| crystal | symmetry | system | method | remark | me* [m_0] | lab value |
|---|---|---|---|---|---|---|
| Cs2SeBr4 | I4/mmm | - | r2SCAN+rVV10 | - | 0.75 | - |
| Bi2In2STe5 | R3m | - | hybrid DFT (HSE06) | - | 0.24 | - |
| silicon dioxide (SiO2) | Cc, No. 9 | applied [010]–[001] shear of +3% | DFT (PBEsol) | - | 0.56 | SiO2 (amorphous): electron mass 0.5 m_e (film, tunnelling effective mass, thermally grown thin oxide, Fowler-Nordheim tunnelling) |
| MnSmSbO | P4/nmm, No. 129 | - | DFT (r2SCAN) | - | 2.50 | - |
| Ta2CrMg2O8 | P-1, No. 2 | - | r2SCAN+U | - | 7.60 | - |
| C2H6I5SeTa | Cmc2_1, No. 36 | - | DFT (LDA) | doubtful | 1.68 | - |
| Y2RbCsSe4 | P-6m2, No. 187 | - | DFT (r2SCAN) | - | 0.53 | - |
| ordered W0.25Mo0.75Se2 | P-6m2, No. 187 | -3% (0001) biaxial strain, out-of-plane dimension fixed | r2SCAN+D3(BJ) | - | 0.47 | - |